Co3Ga (No. 225); LDA; ΔE_f: -0.11 eV per atom
BaSrOTe (No. 129); r²SCAN+rVV10; minimum barium–oxygen bond distance d_min: 2.48 Å; minimum strontium–oxygen bond distance d_min: 2.55 Å; minimum barium–tellurium bond distance d_min: 3.46 Å
w-aluminum nitride, Ca–O defect pair (Ca_Al–O_N); r²SCAN (remark: at or just beyond a band edge in HSE06); transition level (2-/0) above E_v: 5.24 eV
Nb2PtPd (No. 139), lattice parameters set to Nb2PtNi values; LDA; electronic DOS in a window of about ±0.2 eV centered on the Fermi energy: 0.609 states/eV per atom; mean magnitude of the group velocity on the Fermi surface: 6.008 10⁵ m/s
CaSn4Te5 (001) (No. 139), top layer SnTe, then SnTe and CaTe, from the bulk band edges; HSE06; E_vac − E_CBM: 3.45 eV
parkerite-type Ni3Bi2S2; r²SCAN; ε′(633 nm): -0.72; optical dielectric constant (imaginary part, 633 nm): 17
C15H9BrCl2O (No. 4); r²SCAN+rVV10; ΔE_f: -0.04 eV per atom
HfZrSbAs (No. 187); PBEsol; computed E_gap: 0.00 eV
Zr3Ru2Zn (No. 123); r²SCAN; reflectance at a wavelength of 450 nm: 49 %; reflectance at a wavelength of 550 nm: 55 %; reflectance at a wavelength of 633 nm: 58 %; reflectance at a wavelength of 650 nm: 58 %
TiGeO4 (No. 4), 2/2 superlattice; HSE06; volume: 19.8 Å3/atom
Ca3InN3 (No. 63); r²SCAN; strongest IR peak position: 472 1/cm; intensity of the strongest IR band: 2399 km/mol; total infrared intensity: 6882 km/mol; wavenumber of the highest-lying longitudinal polar phonon: 608 1/cm
Ba3BiN (P63/mmc); r²SCAN+rVV10; E_above_hull: 0.0 meV per atom; atomisation energy per atom: 3.89 eV per atom; mass density: 6.30 g/cc; heat of formation with spin-orbit effects included: -1.075 eV per atom
GeSb4S7 (P21/m), As on Ge's site, in the growth that favours it most; r²SCAN+rVV10 with HSE06 band edges; E_form (E_F at midgap): 0.41 eV
BeInAlSe4 (I-4); LDA; volume: 23.0 Å3/atom
TiTaSb (I4/mmm); HSE06; lowest optical phonon frequency at Γ (imaginary shown as negative): 98.69 1/cm
Sc2AlSi (No. 38); r²SCAN; electric field gradient V_zz at Al: 1.10 ×10²¹ V/m²; electric field gradient asymmetry η at the aluminum nucleus: 0.17; absolute value of eQV_zz/h at the aluminum nucleus: 3.89 MHz; highest Al NQR frequency: 1.16 MHz; electric field gradient V_zz at Si: -0.80 ×10²¹ V/m²; electric field gradient asymmetry η at the silicon nucleus: 0.48
sodium yttrium bromide (010) (No. 14), top layer a half layer of Br, then a half layer of Br, Na, Br, NaY, Br, Na, 2 Br, 2 Br and Na; r²SCAN+rVV10; outward relaxation of surface Br atoms relative to the slab center: -0.16 Å
SnGeSi2O8 (Cmmm); sX-LDA; computed smallest direct gap: 4.471 eV
vanadium(V) oxide (No. 19); r²SCAN+U; mass density: 2.95 g/cc; ΔE vs. competing phases: 35 meV per atom; vs observed: V2O5 (orthorhombic, Pmmn): density 3.36 g/cm³
SrVF5 (C2/c); r²SCAN+U; E_above_hull: 21 meV per atom; mass density: 3.44 g/cc
Hf2TiNi4Sb4 (I-42m), holes; HSE06 + spin-orbit coupling; peak thermoelectric power factor per relaxation time at 300 K for a thermopower magnitude of 100 μV/K or more: 9.5 ×10¹⁰ W/(m K² s)
scheelite-type yttrium orthovanadate (001) (No. 88), top layer 2 O, then YV; r²SCAN; specific surface energy: 0.85 J/m²
CsOH·2H2O (Pca21), Pr on Cs's site; DD-RSH-CAM (remark: further charges may be stable; 4f levels left out); double donor level (+/2+) above E_v: 7.44 eV; double donor level (+/2+) below E_c: 1.98 eV; donor level (0/+) above E_v: 7.60 eV; donor level (0/+) below E_c: 1.82 eV
Zr4TiBi (No. 15); r²SCAN; ΔE_f: -0.10 eV per atom